Task: estimate the SevenNet-0 (machine-learned potential) result for Eu substituting for La (site 1 of 2) in cubic La2O3 [Ia-3] (1 in 16).
Answer: substitutional energy 1.80 eV

Task: estimate the DFT-r2SCAN result for La2Pd6As [#166].
Answer: incompressibility 120 GPa

Q: What does r²SCAN+rVV10 give for Sr2GaBiSb [Pmmn]?
A: The reflection dip wavelength λ_dip is 490 nm and the reflectance at the dip minimum is 36 %.

Task: estimate the SOGGA result for YSi2 [P6/mmm] (-0.8% uniaxial strain along [0001]).
Answer: lowest ω_opt(Γ) (< 0 if imaginary) 155.1 1/cm

Task: estimate the MS0 result for the Ag_Si defect (site 2 of 3) in open-framework silicon (Si24) (1 in 36) (remark: doubtful).
Answer: total magnetic moment per cell 0.334 Bohr magnetons and maximum local spin moment 0.036 Bohr magnetons

Task: estimate the r²SCAN with spin–orbit coupling result for Zr2TiBi [P4/mmm].
Answer: local orbital moment on Ti for spin quantisation along the a axis -0.012 Bohr magnetons

Task: estimate the MACE-MPA-0 (machine-learned potential) result for RuAuZnSn [#216].
Answer: lowest ω_opt(Γ) (< 0 if imaginary) 89.76 1/cm

Task: estimate the DFT-r2SCAN result for CuAg6Au5 [Immm].
Answer: bare conduction-electron plasma energy E_p 8.10 eV, minimum unscreened ħω_p over polarizations 7.96 eV, localised surface plasmon Q factor (−ε_1/ε_2) for 633 nm light 6.3, opaque-surface solar absorptance α_sol 17 %, visible light transmittance of a 10 nm film 59 % and hyperbolic spectral bandwidth Δ(ħω) 0.00 eV

Task: estimate the DFT-r2SCAN result for Rh2Bi3 [P63/mmc].
Answer: DOS at the Fermi level (SOC included) 0.49 per eV per atom

Task: estimate the r²SCAN+rVV10 with HSE06 band edges result for the Dy_Zn defect in leiteite zinc metaarsenite (in the growth that favours it most).
Answer: E_form (E_F at midgap) 1.51 eV

Q: What does DFT-r2SCAN give for the (10-12) surface of Sc4SbS3 [P63/mmc]?
A: The specific surface energy is 0.89 J/m².

Task: estimate the DFT-r2SCAN result for ordered Mo0.5W2.5Ir2Ni [#8] (-2.4% biaxial strain in the (001) plane).
Answer: length of lattice vector a 26.07 Å, length of lattice vector b 2.688 Å, c 4.904 Å, calculated density 18.66 g/cm^3, average nearest-neighbor distance 2.617 Å and minimum distance from Ni to its nearest neighbors 2.530 Å

Q: What does DFT-HSE06 give for Ca on Ga's site next to Ge on Ga's site in wurtzite GaN [P63mc] (remark: shallow levels aren't counted)?
A: The highest thermodynamically stable charge state is 1 e and the minimum stable charge is 0 e.

Q: What does DFT-r2SCAN give for the (111) Ba7MgMn4Fe4O24 surface [#8]?
A: The specific surface energy is 0.81 J/m².

Task: estimate the r²SCAN with spin–orbit coupling result for p-type conduction in CuAuGa2S4 [#82] (remark: The undoped crystal's own electrons and holes change the coefficient by 10 μV/K or more up to 10¹⁹ per cm³ at 900 K, and the second set's often at heavier doping and lower temperature too. Those values hang on the gap, and on giving electrons and holes the same relaxation time. r2SCAN usually makes a gap too narrow. HSE06 gives these bands a gap of 1.59 eV).
Answer: (PF/τ)_max (300 K, abs(S) ≥ 100 μV/K) 11 ×10¹⁰ W/(m K² s)

Task: estimate the HSE06 with spin–orbit coupling result for p-type conduction in SrAuScTe3 [#11].
Answer: Seebeck coefficient S at T = 300 K and doping concentration 1e+18 cm⁻³ 364 μV K⁻¹, Seebeck coefficient S at T = 300 K and doping concentration 1e+19 cm⁻³ 181 μV K⁻¹, Seebeck coefficient S at T = 300 K and doping concentration 1e+20 cm⁻³ 61 μV K⁻¹ and Seebeck coefficient S at T = 300 K and doping concentration 1e+21 cm⁻³ 19 μV K⁻¹